{"compound": "TiSnPtS6", "space_group": "R3", "method": "rVV10", "unit cell volume (hexagonal axes) [Å³]": 577.0, "number of formula units Z": 3}
{"compound": "TlBiSe2", "space_group": "R-3m", "method": "PBEsol", "cell volume V (hexagonal axes, 12 atoms) [Å³]": 345.4}
{"compound": "Eu4MnS5", "space_group": "I4/m", "method": "PBE", "cell volume (Z = 2) [Å³]": 470.2, "volume per atom [Å³]": 23.51}
{"compound": "KHfTe2", "space_group": "R3m", "method": "PBEsol", "conventional cell volume (hexagonal axes, Z = 3) [Å³]": 358.2}
{"compound": "In5GaAlN7", "space_group": "R3m", "method": "GFN1-xTB (tight binding)", "unit cell volume (hexagonal axes, Z = 3) [Å³]": 667.3}
{"compound": "Li2AgVS3Se", "space_group": "Cm", "method": "LDA", "cell volume (Z = 2) [Å³]": 387.4}
{"compound": "SrRu2Ge2", "space_group": "I4/mmm", "method": "PET-OMat-S (machine-learned potential)", "unit cell volume [Å³]": 197.7, "number of atoms in the cell": 10}
{"compound": "Co2ZrSi2", "space_group": "I4/mmm", "method": "r²SCAN", "cell volume V [Å³]": 132.8, "number of formula units Z": 2}
{"compound": "FrIF", "space_group": "I4/mmm", "method": "r²SCAN", "cell volume V (Z = 4) [Å³]": 436.1}
{"compound": "rock-salt BaO", "method": "LDA", "volume of the unit cell [Å³]": 160.4, "number of formula units Z": 4}
{"compound": "Rb3Ag2FeF9", "space_group": "P-3m1", "method": "r2SCAN+U", "volume of the conventional unit cell (Z = 1) [Å³]": 244.3}
{"compound": "Sc2PSe", "space_group": "Pmmn", "method": "r²SCAN", "cell volume [Å³]": 156.9, "number of atoms in the cell": 8, "volume per atom [Å³]": 19.62}
{"compound": "La2FePdO6", "space_group": "R-3", "method": "r²SCAN", "remark": "not the ground state", "cell volume V (hexagonal axes, 30 atoms) [Å³]": 373.1}
{"compound": "BiSc2F9", "space_group": "Cmmm", "method": "PET-MAD-S 1.6 (machine-learned potential)", "cell volume [Å³]": 450.1, "number of atoms in the cell": 24}
{"compound": "pyrite-type ZnS2", "method": "PBE0", "unit cell volume (Z = 4) [Å³]": 211.7}
{"compound": "Al2RhBr8", "space_group": "C2/m", "method": "r2SCAN+rVV10", "volume of the conventional unit cell (Z = 2) [Å³]": 657.1, "volume per atom [Å³]": 29.87}